Simulation summary

Q: What does rev-vdW-DF2 give for MoO₃ (Cmcm, orthorhombic)?
A: The unit cell volume is 203.6 Å³ and the number of atoms in the cell is 16.

Task: estimate the PBEsol result for FrNaTe (P4/nmm, tetragonal).
Answer: unit cell volume (Z = 2) 240.9 Å³ and volume per atom 40.16 Å³